Computed values

Within DFT-PBEsol, As3O4I (P4/mmm) is found to have a wavenumber of the lowest-lying optical phonon at the Brillouin zone centre (negative if imaginary) of -172.7 cm-1.

Mo (P6/mmm) was studied in GAM, where its wavenumber of the lowest-lying optical phonon at the Brillouin zone centre (negative if imaginary) equals -241.4 cm-1.

CaMnF6 (R-3m) was studied in PET-OMat-S (machine-learned potential), where its wavenumber of the lowest-lying optical phonon at the Brillouin zone centre (negative if imaginary) equals -68.06 cm-1.